According to r2SCAN with spin–orbit coupling, n-type carriers in monoclinic indium gallium aluminum oxide InGaAl₂O₆ [No. 15] has a highest power factor over relaxation time (300 K) of 2.4 ×10¹⁰ W/(m K² s), a highest power factor over relaxation time (600 K) of 6.7 ×10¹⁰ W/(m K² s) and a highest power factor over relaxation time (900 K) of 12 ×10¹⁰ W/(m K² s). According to PBEsol+DMFT, orthorhombic Ta-Pd compound TaPd₃ [No. 69] has a largest lasting moment of a d shell in the paramagnet of 0.011 μB, a largest instantaneous moment of a d shell of 0.771 μB and a mass enhancement of the quasiparticles of 1.014.